formula	space group	functional	mean ΔE for complete H2 loss [eV per molecule]	total releasable H2 content by weight [%]
Mg3W2H18	P-3	r2SCANh	0.38	3.96